DFT results

compound & symmetry & theory & inverse screening length [Å⁻¹] \\
\hline
La$_{4}$Ti$_{3}$O$_{12}$ & R$\bar{3}$ & a fit to the RPA's screening (on r2SCAN's bands) & 1.46 \\